optB88-vdW run on CaLa₂Hf [P3̄m1, no. 164] finished: cell volume (4 atoms) = 136.0 Å³
r2SCAN+D3(BJ) run on zirconium(IV) selenide [R3̄m, no. 166] finished: cell volume (hexagonal axes) = 236.0 Å³, number of formula units Z = 3